| crystal | symmetry | method | result |
|---|---|---|---|
| SrTl2Te2 | P-3m1 | r2SCAN meta-GGA | calculated minimum direct band gap 1.72 eV |
| CaThF6 | P-6m2 | r²SCAN0 | calculated minimum direct band gap 9.12 eV; D_calc 6.28 g/cc; decomposition energy (negative if stable) 85 meV/atom |
| KHCO3 | P1 | HSE06 hybrid DFT | calculated minimum direct band gap 7.31 eV |
| NbCaO2F3 | Cc | HSE06 hybrid DFT | calculated minimum direct band gap 5.31 eV |
| TiLiP2Se6 | C2 | r²SCAN+rVV10 | calculated minimum direct band gap 0.65 eV |
| Ti3K5O6F5 | P21/m | HSE06 hybrid DFT | calculated minimum direct band gap 4.32 eV |
| LiMnAs | P4/nmm | HSE06 hybrid DFT | calculated minimum direct band gap 1.92 eV |
| MgRbP | P63/mmc | HSE06 hybrid DFT | calculated minimum direct band gap 1.61 eV |
| BiBr3 | P21/c | HSE06 hybrid DFT | calculated minimum direct band gap 3.47 eV |
| CdZnCl4 | Pmn21 | r²SCAN+rVV10 | calculated minimum direct band gap 3.21 eV |
| CuCsO2 | Cmcm | HSE06 hybrid DFT | calculated minimum direct band gap 3.29 eV |
| CdBi2GeO6 | Cc | HSE06 hybrid DFT | calculated minimum direct band gap 4.10 eV; D_calc 7.50 g/cc; decomposition energy (negative if stable) 40 meV/atom |